DFT results

Eu2Co2SiN [Immm] by DFT (r2SCAN) -> cell volume V 209.4 Å³, number of formula units Z 2
AgMnO2 [No. 166] by PET-OMat-S (machine-learned potential) (remark: doubtful: it relaxed to a cell whose proportions differ from the given one's by over 8%) -> cell volume V (hexagonal axes, 12 atoms) 156.0 Å³
FeSc2TaS6 [No. 156] by r2SCAN+rVV10 -> cell volume V 817.6 Å³, number of formula units Z 4
SrNdON [No. 14] by DFT (PBE) -> cell volume V 282.1 Å³, number of formula units Z 4
BaCoGa6 [No. 123] by DFT (r2SCAN) -> cell volume V 155.4 Å³, number of atoms in the cell 8, volume per atom 19.42 Å³
CmF3 [No. 194] by DFT (r2SCAN) -> cell volume V 103.0 Å³, number of atoms in the cell 8
CaPtLi2 [P4/mmm] by optPBE-vdW -> cell volume V (Z = 1) 78.67 Å³
VB3 [No. 194] by DFT (r2SCAN) -> cell volume V (16 atoms) 124.0 Å³, volume per atom 7.750 Å³
TiIrSi [No. 189] by DFT (PBEsol) -> cell volume V 128.4 Å³, number of formula units Z 3
HfZrPtS6 [No. 156] by rev-vdW-DF2 -> cell volume V 188.6 Å³, number of atoms in the cell 9
Pt3Pb4Bi [No. 194] by DFT (r2SCAN) -> cell volume V 398.9 Å³, number of atoms in the cell 16
xenotime-type scandium arsenate by SevenNet-l3i5 (machine-learned potential) -> cell volume V 288.2 Å³, number of formula units Z 4
TaIrCu4 [No. 216] by DFT (PBEsol) -> cell volume V 298.0 Å³, number of formula units Z 4, volume per atom 12.42 Å³
Sc2FeZnC [No. 123] by DFT (r2SCAN) -> cell volume V (Z = 1) 76.50 Å³
TaTiRu3Co3 [P-4m2] by DFT (PBEsol) -> cell volume V 102.0 Å³, number of atoms in the cell 8, volume per atom 12.75 Å³
Ca2Pt2Si [No. 15] by DFT (r2SCAN) -> cell volume V (Z = 4) 413.2 Å³
PrNi2B2C [No. 139] by DFT (PBEsol) -> cell volume V (12 atoms) 129.8 Å³, volume per atom 10.82 Å³
CuIr [No. 123] by DFT (PBE) -> cell volume V (2 atoms) 26.91 Å³
ordered K2.5Li0.5Sb [No. 166] by DFT (r2SCAN) -> cell volume V (hexagonal axes) 903.0 Å³, number of atoms in the cell 24, volume per atom 37.62 Å³
Sc7As2Te2 [No. 44] by DFT (r2SCAN) -> cell volume V 486.2 Å³, number of atoms in the cell 22
TaIrNi [No. 194] by DFT (LDA) -> cell volume V 81.65 Å³, number of atoms in the cell 6, volume per atom 13.61 Å³
ordered Mg0.5Hg0.5Se [No. 122] by r2SCAN+rVV10 -> cell volume V (16 atoms) 438.9 Å³
IrCuAl3 [No. 156] by DFT (r2SCAN) -> cell volume V 76.00 Å³, number of formula units Z 1
lanthanum tritelluride (LaTe3) [No. 63] by PBE+D3 -> cell volume V 498.4 Å³, number of atoms in the cell 16
GeSnO3 [No. 38] by DFT (PBE) -> cell volume V (10 atoms) 139.0 Å³
La6CuAu5 [No. 71] by DFT (r2SCAN) -> cell volume V (24 atoms) 636.0 Å³, volume per atom 26.50 Å³
SrDy3Si4 [No. 11] by DFT (r2SCAN) -> cell volume V (Z = 2) 364.6 Å³, volume per atom 22.79 Å³
PdAg5Sn2 [No. 156] by DFT (r2SCAN) -> cell volume V (Z = 1) 152.7 Å³, volume per atom 19.09 Å³
Y2InSe [R-3m] by r2SCAN+rVV10 -> cell volume V (hexagonal axes) 316.2 Å³, number of formula units Z 3
Ba2Pt3CuSn4 [P-4m2] by PET-OMat-S (machine-learned potential) -> cell volume V 247.5 Å³, number of atoms in the cell 10, volume per atom 24.75 Å³
Ta2Ru2PtCo3 [No. 12] by HISS+SOC -> cell volume V (16 atoms) 214.7 Å³, volume per atom 13.42 Å³
wurtzite cadmium(II) sulfide by AM05 -> cell volume V (4 atoms) 101.3 Å³